Simulation summary

Fe3Ni3Si2 (iron nickel silicide) (space group No. 47) was studied in r²SCAN, where its density of states at the Fermi level equals 0.54 per eV per atom.

Within r²SCAN, IrPd3B2 (space group C2/m) is found to have a density of states at the Fermi level of 0.28 per eV per atom.

ScZrIr (space group Pnma) was studied in r²SCAN, where its density of states at the Fermi level equals 0.89 per eV per atom.

the Sc-Zn-Ga compound Sc3ZnGa3 (space group No. 12) was studied in r²SCAN, where its density of states at the Fermi level equals 0.48 per eV per atom.